[r²SCAN] La4CoAg [C2/c, monoclinic]: unit cell volume = 712.8 Å³, number of formula units Z = 4
[r²SCAN] AlBN2 [Pmc21]: unit cell volume (8 atoms) = 64.36 Å³
[r²SCAN] CeMg2Cu9 [P6_3/mmc, hexagonal]: unit cell volume (24 atoms) = 348.7 Å³, volume per atom = 14.53 Å³
[HSE06+D3] C14H8N2Se3 [Pca2_1, orthorhombic]: unit cell volume = 1353 Å³, number of formula units Z = 4
[LDA] CdZrNi2 [P4/mmm, tetragonal]: unit cell volume = 59.67 Å³, number of atoms in the cell = 4
[r²SCAN] LiCaH3 [I4/mcm, tetragonal]: unit cell volume (Z = 4) = 192.8 Å³
[r2SCAN+rVV10] SbNS2Cl6 [Immm, orthorhombic]: unit cell volume = 504.0 Å³, number of formula units Z = 2, volume per atom = 25.20 Å³
[r²SCAN] Ta2Si3As [P4/nmm, tetragonal]: unit cell volume (12 atoms) = 188.9 Å³